Calculated properties

At the r²SCAN+rVV10 with HSE06 band edges level, Se vacancy in MgHgSe2 (space group P-4m2) (in the growth that favours it most) shows a defect formation energy at mid-gap of 1.66 eV. At the r²SCAN+rVV10 level, the (310) surface plane of Cd5TeS4 (space group No. 82) shows a surface formation energy of 0.65 J m-2. According to r2SCAN, VMo2B4 (space group No. 71) has a resistivity–mean free path product along the worst axis of 12.1 ×10⁻¹⁶ Ω m². According to r2SCAN, the (101) surface plane of IrCo4 (space group No. 87) (8.9 Å slab) has a net magnetization of 1.76 μ_B/atom. According to r²SCAN+rVV10, Cs2(SH)I (space group No. 11) has an iodine 5p occupation number per atom of 5.7 and an I 5p-band center vs. VBM (occupied states) of -1.25 eV. At the r²SCAN+rVV10 level, AgSCl5 (space group No. 74) shows an energy above the ground-state hull of 89 meV atom⁻¹, a cohesive energy of 2.19 eV/atom and a ρ_calc of 2.75 g cm⁻³. According to r2SCAN, La5Si3P (space group No. 193) has a volume per atom of 29.0 Å³/atom. According to r²SCAN+rVV10 shifted to the HSE06 gap, C8H5KO4 (space group Pca21) has a refractive index along the a axis at 589 nm of 1.79, a refractive index nb at 589 nm of 1.83 and a c-axis refractive index at 589 nm of 1.60. At the r2SCAN level, MgSnO3 (space group No. 161) shows an electronic dielectric permittivity εel (r2SCAN meta-GGA) of 3.74. According to HSE06, the (111) surface of Cs2LiLuCl6 (space group Fm-3m) (ending in half a plane of Li over CsCl3, from the bulk band edges) has an E_vac − E_CBM of 0.69 eV. According to HISS, a sheet of In2Ga6Se7S (space group Cm) (2 layers) (remark: doubtful) has a surface ionization potential (IP) of 6.33 eV. At the HSE06 + SOC level, the InSb/In0.625Al0.0625Ga0.3125Sb heterojunction grown on InSb(001) (remark: a layer has next to no gap) shows a CBO (second layer − the first layer) of -0.048 eV, a VBO (first layer − the second layer) of -0.066 eV, a calculated band gap of the first layer of 0.077 eV and a calculated band gap of the second layer of -0.037 eV. According to r²SCAN + SOC, BiCuSe2 (space group No. 62) (remark: The undoped crystal's own electrons and holes change the coefficient by 10 μV/K or more up to 10¹⁹ per cm³ at 600 K and up to 10²⁰ at 900 K, and the second set's often at heavier doping and lower temperature too. Those values, of which some even have their sign reversed, hang on the gap, and on giving electrons and holes the same relaxation time. r2SCAN usually makes a gap too narrow) has an intrinsic electrical conductivity in the c direction divided by the relaxation time at 300 K of 0.0018 ×10¹⁸ per Ω m s, an intrinsic electrical conductivity in the c direction divided by the relaxation time at 600 K of 0.17 ×10¹⁸ per Ω m s and an intrinsic electrical conductivity in the c direction divided by the relaxation time at 900 K of 0.92 ×10¹⁸ per Ω m s. According to r2SCAN, Li4Ti5Sb2Te5 (space group No. 166) has a ρ_calc of 5.21 g cm⁻³, an energy above the convex hull of competing phases of 104 meV atom⁻¹, a cohesive energy of 3.68 eV/atom and a DOS at the Fermi level of 0.48 per eV per atom. At the r2SCAN level, Ba2Y(CO3)2F3 (space group No. 60) (at T = 600 K) shows an a-axis κph within one 100 nm crystallite of 0.97 W/mK, a κL ∥ b (within one 100 nm grain) of 0.95 W/mK and a lattice thermal conductivity along the c axis within a single 100 nm grain of 0.98 W/mK. At the r²SCANh level, PtSbAs (space group No. 198) shows a calculated minimum direct energy gap of 0.96 eV, a ρ_calc of 10.73 g cm⁻³ and an energy above the convex hull of competing phases of 20 meV atom⁻¹.